{"compound": "Rb2Rh(CO3)2", "space_group": "C2/m", "method": "r2SCAN shifted to the HSE06 gap", "zero-frequency electronic refractive index": 1.70, "optical permittivity ε_opt": 2.89, "refractive index at a wavelength of 589 nm": 1.75, "double refraction at long wavelengths": 0.229, "birefringence Δn at 589 nm": 0.310, "direct absorption onset at α = 1 μm⁻¹ [eV]": 2.51}
{"compound": "CaMg14VO16", "space_group": "P4/mmm", "method": "r²SCAN", "magnetic transition temperature (MFA) [K]": 171, "Weiss temperature [K]": -169, "bandwidth of the spin-wave dispersion [meV]": 30, "maximum spin wave speed c_max [km/s]": 19, "minimum spin-wave velocity [km/s]": 0.14}
{"compound": "Al3AsSe3", "space_group": "Cmc21", "system": "Si replacing Al (SiAl)", "method": "the study of a defect (r2SCAN+rVV10, against HSE06's band edges, with one trapped carrier's self-interaction removed)", "defect formation energy E_f (EF at midgap, most favorable chemical potentials) [eV]": 0.92}
{"compound": "Y4InTe3", "space_group": "Cmmm", "method": "r2SCAN+rVV10", "lightness in the CIE L*a*b* color space": 65, "CIE a*": 1, "b* value": 6, "C* (CIELAB color)": 6}
{"compound": "Cr2RhB2", "space_group": "Immm", "method": "r²SCAN", "Bader volume averaged over Cr sites [Å3]": 10.1, "Bader volume averaged over Rh sites [Å3]": 15.5, "Bader volume averaged over B sites [Å3]": 8.2}
{"compound": "AgSb3", "space_group": "R-3m", "method": "r2SCAN+rVV10", "modulus of rigidity [GPa]": 26, "Young's modulus E [GPa]": 70}
{"compound": "In0.0625Ga0.9375As0.4375P0.5625/Ga0.25In0.75P interface on a (001) GaAs substrate", "method": "HSE06 + SOC", "conduction band offset ΔEc (positive if lower in the first layer) [eV]": -0.285, "valence band offset ΔEv (positive if lower in the second layer) [eV]": 0.199, "calculated band gap of the first layer [eV]": 1.701, "calculated band gap of the second layer [eV]": 1.615}
{"compound": "AgSnGaF6", "space_group": "P3", "system": "-1.5% equibiaxial strain in (0001)", "method": "rev-vdW-DF2", "elastic strain energy [meV/atom]": 2.319, "mean in-plane normal stress in the tension-positive convention [GPa]": -1.512}